Calculated properties

formula; symmetry; system; functional; remark; result
VMnPt4Al2; P4mm; +1.5% shear strain between [100] and [001]; PBEsol; -; "mean nearest-neighbour distance 2.663 Å; minimum first-shell coordination distance d_min of Mn 2.658 Å; maximum distance from Mn to its first-shell neighbors 2.791 Å"
Pt2B; P63/mmc; +1.12% shear strain between [0001] and [11-20]; r2SCAN; -; "mean nearest-neighbour distance 2.174 Å; minimum first-shell coordination distance d_min of Pt 2.174 Å; maximum distance from Pt to its first-shell neighbors 2.193 Å"
Sc2In2P3F3; C2; +3% uniaxial strain along [010], other dimensions held; HSE06; -; "mean nearest-neighbour distance 2.275 Å; minimum first-shell coordination distance d_min of P 2.461 Å; maximum distance from P to its first-shell neighbors 2.753 Å"
Ta2NbW2V4; C2/m; on the lattice of Ta2NbW2Mo4; r2SCAN; -; "mean nearest-neighbour distance 2.701 Å; first-shell ⟨d⟩ at the V site 2.868 Å"
CaCo2Sn2; I4/mmm; (101) surface, 7.8 Å film; r2SCAN; -; "mean nearest-neighbour distance 2.502 Å; film thickness (nucleus to nucleus) 7.210 Å; smallest interatomic separation 2.388 Å"
(001)-oriented Pt2Cu surface; I4/mmm; 5.6 Å film; r2SCAN; -; "mean nearest-neighbour distance 2.624 Å; film thickness (nucleus to nucleus) 3.537 Å; smallest interatomic separation 2.624 Å"
Cu2HgSnTe4; I-42m; +2.25% shear strain between [110] and [001]; r2SCAN; -; "mean nearest-neighbour distance 2.640 Å; minimum first-shell coordination distance d_min of Hg 2.846 Å; maximum distance from Hg to its first-shell neighbors 2.848 Å"
Mo3S2SeTe3; Cm; two-dimensional structure, 1 layer; r2SCAN+rVV10; -; "mean nearest-neighbour distance 2.521 Å; out-of-plane distance between the outermost atoms 3.873 Å; lattice parameter a 3.371 Å; cell length b 17.40 Å"
(010)-oriented BeHgS2 surface; Pmn21; 22.9 Å film; HSE06; -; "mean nearest-neighbour distance 2.194 Å; film thickness (nucleus to nucleus) 21.08 Å; smallest interatomic separation 2.063 Å"
NpIr2Si2; P4/nmm; +2.25% uniaxial strain along [001], other dimensions held; PBEsol; not the ground state; "mean nearest-neighbour distance 2.549 Å; minimum first-shell coordination distance d_min of Np 3.100 Å; maximum distance from Np to its first-shell neighbors 3.287 Å"
Ga6AlAsSb6; R3m; +2% biaxial strain in the (0001) plane, other dimensions held; r2SCAN; -; "mean nearest-neighbour distance 2.643 Å; minimum first-shell coordination distance d_min of As 2.474 Å; maximum distance from As to its first-shell neighbors 2.630 Å"
silver gallium selenide; R-3m; on the lattice of AgAlSe2; HSE06; -; "mean nearest-neighbour distance 2.484 Å; Ga-site bond length averaged over the 6 nearest neighbours 2.563 Å"
WReS4; -; two-dimensional structure; r2SCAN; -; "mean nearest-neighbour distance 2.388 Å; out-of-plane distance between the outermost atoms 3.147 Å; cell length b 5.521 Å; W-site bond length averaged over the 6 nearest neighbours 2.413 Å"
Mg3PdAl3Ge2; P-62m; (10-10) surface, 5.8 Å film; r2SCAN; -; "mean nearest-neighbour distance 2.621 Å; film thickness (nucleus to nucleus) 4.384 Å; smallest interatomic separation 2.542 Å"